Computed values

## Cd2Hg3STe4 in Cm, no. 8
Stillinger-Weber (force field) results
cell volume V (20 atoms): 636.0 Å³

## full-Heusler MnFe2Si
DFT-LDA results
volume of the conventional unit cell: 163.6 Å³
number of formula units Z: 4
volume per atom: 10.22 Å³

## Hg3Zn2S5 in I-4m2, no. 119
MACE-MPA-0 (machine-learned potential) results
unit cell volume: 482.2 Å³
number of formula units Z: 2

## K2TeOF4 in Cmcm, no. 63
r2SCAN+rVV10 results
cell volume V (32 atoms): 537.3 Å³
volume per atom: 16.79 Å³